TiCoRhZn [F-43m] | r²SCAN + SOC | orbital moments (spins along a, Rh) 0.004 μB